DFT results

## Cd5TeSe4 (P3m1)
r²SCAN+rVV10 results
VB1–VB2 splitting: 0.00 eV

## MnNiRhSn (I-4m2)
r²SCAN results
imaginary dielectric function ε2 (interband only) at 3 eV: 10
imaginary dielectric function ε2 (interband only) at 5 eV: 7.9

## Ba6SrZr(BO3)6 (R-3)
r²SCAN results
root-mean-square displacement of Ba along one axis at 298 K: 0.094 Å
root-mean-square displacement of Sr along one axis at 298 K: 0.088 Å
root-mean-square displacement of Zr along one axis at 298 K: 0.071 Å
root-mean-square displacement of B along one axis at 298 K: 0.086 Å
root-mean-square displacement of O along one axis at 298 K: 0.103 Å

## TiMoN2 (P4/mmm)
MGGAC results
DOS within ~0.2 eV of EF: 0.551 states/eV per atom
average Fermi velocity: 5.274 10⁵ m/s